First-principles data

According to HSE06 + SOC, electron transport in ZrHfO4 in P-1 has a maximum PF/τ at room temperature of 7.2 ×10¹⁰ W/(m K² s), a maximum PF/τ at 600 K of 19 ×10¹⁰ W/(m K² s) and a maximum PF/τ at 900 K of 31 ×10¹⁰ W/(m K² s). According to HSE06 + SOC, free holes in tetragonal ZnCa2SbN in P4/mmm has a maximum PF/τ at room temperature of 2.7 ×10¹⁰ W/(m K² s), a maximum PF/τ at 600 K of 8.6 ×10¹⁰ W/(m K² s) and a maximum PF/τ at 900 K of 15 ×10¹⁰ W/(m K² s). According to r2SCAN + SOC, electron transport in monoclinic Al2Ca3As4 in C2/c has a max. power factor/τ (Seebeck magnitude ≥ 100 μV/K, T = 300 K) of 6.9 ×10¹⁰ W/(m K² s). According to r2SCAN + SOC, free holes in orthorhombic ZnBiAgO4 in Imma (remark: The undoped crystal's own electrons and holes change the coefficient by 10 μV/K or more up to 10²¹ per cm³ at 300 K, up to 10²¹ at 600 K and up to 10²¹ at 900 K, and the second set's often at heavier doping and lower temperature too. Those values, of which some even have their sign reversed, hang on the overlap, and on giving electrons and holes the same relaxation time. r2SCAN can close a real gap. HSE06 gives these bands a gap of 0.37 eV; The holes are so heavy that they may hop rather than move in bands, which the calculation assumes) has a maximum PF/τ at room temperature of 4.9 ×10¹⁰ W/(m K² s) and a maximum PF/τ at 600 K of 0.19 ×10¹⁰ W/(m K² s). At the HSE06 + SOC level, holes in CdZnSe2 in I-42d shows a max. power factor/τ (Seebeck magnitude ≥ 100 μV/K, T = 600 K) of 23 ×10¹⁰ W/(m K² s). According to r2SCAN + SOC, free holes in monoclinic CdCu2SiTeSe3 in Cm (remark: The undoped crystal's own electrons and holes change the coefficient by 10 μV/K or more up to 10¹⁸ per cm³ at 600 K and up to 10¹⁹ at 900 K, and the second set's often at heavier doping and lower temperature too. Those values, of which some even have their sign reversed, hang on the gap, and on giving electrons and holes the same relaxation time. r2SCAN usually makes a gap too narrow. HSE06 gives these bands a gap of 1.28 eV) has a maximum PF/τ at room temperature of 16 ×10¹⁰ W/(m K² s), a maximum PF/τ at 600 K of 45 ×10¹⁰ W/(m K² s) and a maximum PF/τ at 900 K of 67 ×10¹⁰ W/(m K² s). At the r2SCAN + SOC level, electron transport in tetragonal NiYBC in P4/nmm (remark: The undoped crystal's own electrons and holes change the coefficient by 10 μV/K or more up to 10²¹ per cm³ at 300 K, up to 10²¹ at 600 K and up to 10²¹ at 900 K, and the second set's often at heavier doping and lower temperature too. Those values hang on the overlap, and on giving electrons and holes the same relaxation time. r2SCAN can close a real gap. HSE06 gives these bands no gap) shows a maximum PF/τ at room temperature of 0.56 ×10¹⁰ W/(m K² s), a maximum PF/τ at 600 K of 1.7 ×10¹⁰ W/(m K² s) and a maximum PF/τ at 900 K of 4.2 ×10¹⁰ W/(m K² s). According to HSE06 + SOC, electron transport in tetragonal Au2SrBa4O8 in I4/mmm has a maximum PF/τ at room temperature of 4.9 ×10¹⁰ W/(m K² s), a maximum PF/τ at 600 K of 14 ×10¹⁰ W/(m K² s) and a maximum PF/τ at 900 K of 24 ×10¹⁰ W/(m K² s). According to HSE06 + SOC, electron transport in orthorhombic PtGeSe in Pca21 has a maximum PF/τ at room temperature of 6.7 ×10¹⁰ W/(m K² s), a maximum PF/τ at 600 K of 22 ×10¹⁰ W/(m K² s) and a maximum PF/τ at 900 K of 44 ×10¹⁰ W/(m K² s). According to HSE06 + SOC, free holes in tetragonal Al2CuAgS4 in I-42m has a maximum PF/τ at room temperature of 11 ×10¹⁰ W/(m K² s), a maximum PF/τ at 600 K of 37 ×10¹⁰ W/(m K² s) and a maximum PF/τ at 900 K of 53 ×10¹⁰ W/(m K² s). At the HSE06 + SOC level, holes in In2GeSe4 in C2/m shows a maximum PF/τ at room temperature of 12 ×10¹⁰ W/(m K² s), a maximum PF/τ at 600 K of 37 ×10¹⁰ W/(m K² s) and a maximum PF/τ at 900 K of 63 ×10¹⁰ W/(m K² s). According to HSE06 + SOC, free holes in rhombohedral CaSb2Te4 in R-3m has a maximum PF/τ at room temperature of 3.7 ×10¹⁰ W/(m K² s). At the HSE06 + SOC level, electron transport in orthorhombic Ge2TeSe in Pmc21 shows a max. power factor/τ (Seebeck magnitude ≥ 100 μV/K, T = 600 K) of 20 ×10¹⁰ W/(m K² s). At the HSE06 + SOC level, electron transport in rhombohedral Mg2SeS in R-3m shows a maximum PF/τ at room temperature of 7.2 ×10¹⁰ W/(m K² s), a maximum PF/τ at 600 K of 20 ×10¹⁰ W/(m K² s) and a maximum PF/τ at 900 K of 36 ×10¹⁰ W/(m K² s). At the HSE06 + SOC level, free holes in rhombohedral Pb8InRb5 in R-3m shows a maximum PF/τ at room temperature of 22 ×10¹⁰ W/(m K² s), a maximum PF/τ at 600 K of 39 ×10¹⁰ W/(m K² s) and a maximum PF/τ at 900 K of 43 ×10¹⁰ W/(m K² s). At the HSE06 + SOC level, electron transport in tetragonal Sn4CaTe5 in I4/mmm shows a max. power factor/τ (Seebeck magnitude ≥ 100 μV/K, T = 300 K) of 5.7 ×10¹⁰ W/(m K² s) and a max. power factor/τ (Seebeck magnitude ≥ 100 μV/K, T = 600 K) of 45 ×10¹⁰ W/(m K² s). According to HSE06 + SOC, holes in Ba2SrWO6 in R-3 has a maximum PF/τ at room temperature of 28 ×10¹⁰ W/(m K² s), a maximum PF/τ at 600 K of 30 ×10¹⁰ W/(m K² s) and a maximum PF/τ at 900 K of 32 ×10¹⁰ W/(m K² s). According to HSE06 + SOC, holes in CaMg3O4 in Cmmm has a maximum PF/τ at room temperature of 13 ×10¹⁰ W/(m K² s), a maximum PF/τ at 600 K of 37 ×10¹⁰ W/(m K² s) and a maximum PF/τ at 900 K of 57 ×10¹⁰ W/(m K² s). According to r2SCAN + SOC, free holes in monoclinic CuSe2Cl in P21/c (remark: The undoped crystal's own electrons and holes change the coefficient by 10 μV/K or more up to 10¹⁸ per cm³ at 600 K and up to 10¹⁹ at 900 K, and the second set's often at heavier doping and lower temperature too. Those values, of which some even have their sign reversed, hang on the gap, and on giving electrons and holes the same relaxation time. r2SCAN usually makes a gap too narrow) has a maximum PF/τ at room temperature of 11 ×10¹⁰ W/(m K² s), a maximum PF/τ at 600 K of 19 ×10¹⁰ W/(m K² s) and a maximum PF/τ at 900 K of 23 ×10¹⁰ W/(m K² s). According to HSE06 + SOC, free holes in monoclinic Pd4Hf3As4 in Pm has a maximum PF/τ at room temperature of 3.3 ×10¹⁰ W/(m K² s), a maximum PF/τ at 600 K of 5.8 ×10¹⁰ W/(m K² s) and a maximum PF/τ at 900 K of 6.5 ×10¹⁰ W/(m K² s). At the r2SCAN + SOC level, electron transport in rhombohedral GeAs2Se4 in R-3m (remark: The undoped crystal's own electrons and holes change the coefficient by 10 μV/K or more up to 10¹⁸ per cm³ at 600 K and up to 10¹⁹ at 900 K, and the second set's often at heavier doping and lower temperature too. Those values hang on the gap, and on giving electrons and holes the same relaxation time. r2SCAN usually makes a gap too narrow. HSE06 gives these bands a gap of 0.75 eV) shows a max. power factor/τ (Seebeck magnitude ≥ 100 μV/K, T = 300 K) of 11 ×10¹⁰ W/(m K² s). According to r2SCAN + SOC, free holes in orthorhombic InBa in Cmcm (remark: The undoped crystal's own electrons and holes change the coefficient by 10 μV/K or more up to 10²¹ per cm³ at 300 K, up to 10²¹ at 600 K and up to 10²¹ at 900 K, and the second set's often at heavier doping and lower temperature too. Those values, of which some even have their sign reversed, hang on the overlap, and on giving electrons and holes the same relaxation time. r2SCAN can close a real gap. HSE06 gives these bands no gap) has a maximum PF/τ at room temperature of 0.34 ×10¹⁰ W/(m K² s) and a maximum PF/τ at 600 K of 0.0018 ×10¹⁰ W/(m K² s). At the r2SCAN + SOC level, electron transport in grumiplucite (HgBi2S4) (remark: The undoped crystal's own electrons and holes change the coefficient by 10 μV/K or more up to 10¹⁸ per cm³ at 900 K, and the second set's often at heavier doping and lower temperature too. Those values hang on the gap, and on giving electrons and holes the same relaxation time. r2SCAN usually makes a gap too narrow. HSE06 gives these bands a gap of 1.35 eV) shows a maximum PF/τ at room temperature of 3.3 ×10¹⁰ W/(m K² s), a maximum PF/τ at 600 K of 8.2 ×10¹⁰ W/(m K² s) and a maximum PF/τ at 900 K of 13 ×10¹⁰ W/(m K² s). At the HSE06 + SOC level, electron transport in TlSe-type GaInTe2 shows a max. power factor/τ (Seebeck magnitude ≥ 100 μV/K, T = 300 K) of 4.5 ×10¹⁰ W/(m K² s) and a max. power factor/τ (Seebeck magnitude ≥ 100 μV/K, T = 600 K) of 25 ×10¹⁰ W/(m K² s). At the HSE06 + SOC level, free holes in trigonal Cd2SrSb2 in P-3m1 shows a max. power factor/τ (Seebeck magnitude ≥ 100 μV/K, T = 300 K) of 4.6 ×10¹⁰ W/(m K² s). At the r2SCAN + SOC level, electron transport in monoclinic IrSi3P3 in P21 shows a max. power factor/τ (Seebeck magnitude ≥ 100 μV/K, T = 300 K) of 13 ×10¹⁰ W/(m K² s). At the r2SCAN + SOC level, electron transport in hexagonal Ba3Te2O9 in P63/mmc shows a maximum PF/τ at 600 K of 7.8 ×10¹⁰ W/(m K² s) and a maximum PF/τ at 900 K of 12 ×10¹⁰ W/(m K² s). According to HSE06 + SOC, free holes in triclinic Li4P4O8N4H4·4H2O in P-1 (remark: The holes are so heavy that they may hop rather than move in bands, which the calculation assumes) has a maximum PF/τ at room temperature of 1.2 ×10¹⁰ W/(m K² s), a maximum PF/τ at 600 K of 0.70 ×10¹⁰ W/(m K² s) and a maximum PF/τ at 900 K of 0.48 ×10¹⁰ W/(m K² s). According to HSE06 + SOC, electron transport in orthorhombic Ru2Si3 in Pbcn has a maximum PF/τ at room temperature of 8.7 ×10¹⁰ W/(m K² s), a maximum PF/τ at 600 K of 20 ×10¹⁰ W/(m K² s) and a maximum PF/τ at 900 K of 28 ×10¹⁰ W/(m K² s). At the HSE06 + SOC level, electron transport in orthorhombic Al4GeS7 in Pmn21 shows a maximum PF/τ at room temperature of 9.3 ×10¹⁰ W/(m K² s), a maximum PF/τ at 600 K of 18 ×10¹⁰ W/(m K² s) and a maximum PF/τ at 900 K of 20 ×10¹⁰ W/(m K² s). According to HSE06 + SOC, electron transport in monoclinic Sn2Be2As3P in C2 has a maximum PF/τ at room temperature of 14 ×10¹⁰ W/(m K² s), a maximum PF/τ at 600 K of 49 ×10¹⁰ W/(m K² s) and a maximum PF/τ at 900 K of 96 ×10¹⁰ W/(m K² s). According to HSE06 + SOC, electron transport in hexagonal Sr3Ba3As4P2 in P-62m has a maximum PF/τ at room temperature of 5.4 ×10¹⁰ W/(m K² s), a maximum PF/τ at 600 K of 18 ×10¹⁰ W/(m K² s) and a maximum PF/τ at 900 K of 37 ×10¹⁰ W/(m K² s).